DFT results

crystal & symmetry & theory & result \\
\hline
Al6Pt4RhRu & #139 & GGA-PBEsol & cell volume V 334.9 Å³; number of atoms in the cell 24; volume per atom 13.95 Å³ \\
AgCsH2I4 & #97 & r²SCAN+D4 & conventional cell volume 537.0 Å³; number of formula units Z 2 \\
C4Hf3Mo2 & #12 & r²SCAN & unit cell volume (18 atoms) 229.5 Å³ \\
RhPt2Bi3 & P3m1 & r²SCAN+D4 & unit cell volume 140.6 Å³; number of atoms in the cell 6 \\
KP3Zn4 & #166 & HSEsol & cell volume (hexagonal axes) 470.6 Å³; number of formula units Z 3 \\
Ru8Sn5Ta3 & #65 & r²SCAN & unit cell volume 1029 Å³; number of formula units Z 4 \\
Pt2S3Se3Zr & #8 & HSE06+D3(BJ) & unit cell volume 359.6 Å³; number of atoms in the cell 18 \\
CuFePd2 & #123 & r²SCAN & volume of the conventional unit cell (Z = 1) 54.07 Å³; volume per atom 13.52 Å³ \\